Calculated properties

Q: What does HSE06+SOC give for hole carriers in wolframite-type O4ScTa?
A: The thermopower at 600 K for a doping level of 1e+18 cm⁻³ is 837 μV K⁻¹, the thermopower at 600 K for a doping level of 1e+19 cm⁻³ is 639 μV K⁻¹, the thermopower at 600 K for a doping level of 1e+20 cm⁻³ is 441 μV K⁻¹ and the thermopower at 600 K for a doping level of 1e+21 cm⁻³ is 250 μV K⁻¹.

Q: What does r²SCAN+rVV10 give for MnNbTe5 (#63)?
A: The electron occupation of the 5p subshell per tellurium atom is 4.2 and the centre of gravity of the occupied Te 5p states with respect to the Fermi energy is -3.02 eV.

Task: estimate the DFT-r2SCAN result for In2Mg4N (#141).
Answer: average interband contribution to Im(ε) in the 800–2500 nm range 22

Q: What does DFT-PBEsol give for AgBiO2 (C2/m)?
A: The εs is 22.9.

Task: estimate the DFT-r2SCAN result for F6Li2Sn (#136).
Answer: gravimetric heat capacity at constant volume (298 K) 0.746 J/(g K)

Task: estimate the r²SCAN+rVV10 result for C16H38Br2N2O2 (#2).
Answer: energy above the convex hull 90 meV atom⁻¹, cohesive energy (E_coh) 4.12 eV per atom and density 1.51 g/cm³

Task: estimate the r²SCAN+D3(BJ)-ATM result for a neutral Te vacancy in a sheet of Mo2Se3Te (36-atom cell, from the pure elements).
Answer: E_f 2.14 eV

Task: estimate the DFT-HSE06 result for the CoCu2Se4Sn (001) surface (#121) (half a layer of Cu termination above 2 Se, from the bulk band edges).
Answer: CBM depth below vacuum 4.38 eV

Q: What does HSEsol give for Ag2MgY (#123)?
A: The volume is 20.8 Å3/atom.

Q: What does DFT-r2SCAN give for CaO6RhY2 (#14)?
A: The Rh–O nearest-neighbor distance is 1.96 Å, the Ca–O nearest-neighbor distance is 2.24 Å and the Y–O nearest-neighbor distance is 2.24 Å.

Task: estimate the DFT-r2SCAN result for MgMn2Rh3 (P4/mmm).
Answer: volume dependence of the magnetic moment, ∂ln m/∂ln V 0.49 and bulk modulus B 155 GPa

Q: What does DFT-r2SCAN give for Hf2InTi (#123)?
A: The electron occupation of the 5d subshell per hafnium atom is 3.1, the centre of gravity of the occupied Hf 5d states with respect to the Fermi energy is -1.67 eV, the electron occupation of the 3d subshell per titanium atom is 2.8, the centre of gravity of the occupied Ti 3d states with respect to the Fermi energy is -1.27 eV, the electron occupation of the 5s subshell per indium atom is 1.1 and the centre of gravity of the occupied In 5s states with respect to the Fermi energy is -6.55 eV.